| formula | symmetry | functional | remark | result |
|---|---|---|---|---|
| Ti2Cr2C3 | C2/m | PBEsol | - | unit-cell volume (14 atoms) 142.4 Å³ |
| Cu3Sc3SiSe8 | P-4 | PBEsol | - | cell volume (Z = 1) 357.6 Å³ |
| MgWN2 | P63mc | BEEF-vdW | - | unit-cell volume (8 atoms) 88.65 Å³ |
| Ag3Au3Zn4 | C2/m | SG4 | - | unit cell volume 310.7 Å³; number of formula units Z 2 |
| SbSe2 | C2/c | PET-MAD-S 1.6 (machine-learned potential) | doubtful: it relaxed to a cell whose proportions differ from the given one's by over 8% | conventional cell volume (24 atoms) 689.9 Å³; volume per atom 28.75 Å³ |
| MgZrFe4 | F-43m | MACE-MPA-0 (machine-learned potential) | - | unit cell volume 339.3 Å³; number of atoms in the cell 24; volume per atom 14.14 Å³ |
| Sr2ThSi4O12 | P4/nbm | r2SCAN | - | cell volume V 523.6 Å³; number of formula units Z 2; volume per atom 13.78 Å³ |
| Y2OBr2 | P-3m1 | r2SCAN+rVV10 | - | unit cell volume 110.1 Å³; number of formula units Z 1 |
| Na2TiN2 | P-3m1 | PET-MAD-S 1.6 (machine-learned potential) | - | cell volume V (5 atoms) 79.66 Å³ |
| Hf3Ge4Si2 | C222 | PBEsol | - | unit cell volume 302.7 Å³; number of formula units Z 2 |
| Sr2HoBiO6 | P21/c | r2SCAN | - | cell volume V (20 atoms) 294.8 Å³ |
| CeAuAl | Pnma | r2SCAN | - | unit cell volume 269.3 Å³; number of formula units Z 4; volume per atom 22.44 Å³ |
| FeHf2Si2 | Immm | r2SCAN | - | volume of the unit cell 153.2 Å³; number of formula units Z 2 |
| CrMnFeNi5 | Immm | MEAM (force field) | - | cell volume (Z = 2) 182.1 Å³ |
| ThBe2B6 | Immm | r2SCAN | - | unit cell volume 163.3 Å³; number of formula units Z 2 |
| MgHg4STeSe3 | Pm | r2SCAN | - | cell volume 589.5 Å³; number of formula units Z 2; volume per atom 29.48 Å³ |
| wurtzite BeO | P63mc | r2SCAN | - | cell volume V (Z = 2) 27.51 Å³ |
| Mg2AuAg | Fm-3m | r2SCAN+SOC | - | unit-cell volume 280.7 Å³; number of atoms in the cell 16 |
| Sn4As2Te | R-3m | r2SCAN | - | cell volume V (hexagonal axes, Z = 3) 576.2 Å³; volume per atom 27.44 Å³ |
| PtCuAl | P3m1 | PBE | - | volume of the unit cell 43.32 Å³; number of atoms in the cell 3 |
| lithium orthoniobate | I-43m | HSE06 | - | unit cell volume 590.1 Å³; number of formula units Z 8 |
| PbSe2 | Pnnm | PBEsol | - | conventional cell volume (6 atoms) 184.7 Å³; volume per atom 30.78 Å³ |
| LaGd4Y3O8Te2F4 | P4mm | r2SCAN | - | unit cell volume (22 atoms) 365.9 Å³ |
| W2S3Se | Pmc21 | GFN1-xTB (tight binding) | - | unit-cell volume 209.2 Å³; number of formula units Z 2 |
| Bi2TaSbO8 | Pmmm | MACE-MPA-0 (machine-learned potential) | - | cell volume V (12 atoms) 176.1 Å³; volume per atom 14.68 Å³ |
| Hf2ZrGa3Al6 | Fmmm | rMS-RPBEl | - | conventional cell volume (48 atoms) 833.6 Å³ |
| Mg3Hg4Sn | P4/mmm | r2SCAN | - | unit cell volume 175.0 Å³; number of atoms in the cell 8 |
| C7H4NO4Rh | P21/c | r2SCAN+rVV10 | - | volume of the conventional unit cell 768.4 Å³; number of formula units Z 4 |
| TiNb3Ga2 | Cmmm | PET-OMAD-S (machine-learned potential) | - | cell volume V 196.2 Å³; number of atoms in the cell 12 |
| VNb2CN2 | P-6m2 | r2SCAN | - | cell volume (Z = 1) 62.04 Å³ |
| Cr2VO3(OH)3 | P212121 | r2SCAN+U+rVV10 | - | unit cell volume 379.7 Å³; number of atoms in the cell 48 |
| CoNiP | F-43m | r2SCAN | - | unit cell volume 137.5 Å³; number of formula units Z 4 |